First-principles data

HSE06 predicts that B3CN3 in Cc has a calculated minimum direct energy gap of 1.83 eV. PBEsol predicts that orthorhombic intermetallic Pd$_{6}$CuAl$_{2}$ in Fmmm, No. 69 has a Θ$_{D}$ (elastic) of 349.4 K. r²SCAN gives tetragonal intermetallic BaIrZnIn$_{2}$ in P4/mmm, No. 123 a reflectance at 450 nm of 50 %, a reflectance at 550 nm of 45 %, a reflectance at 633 nm of 46 % and a reflectance at 650 nm of 45 %. r²SCAN predicts that tetragonal intermetallic SrTaRh$_{2}$ in P4/mmm, No. 123 has an average imaginary part of the interband relative permittivity (800–2500 nm) of 30.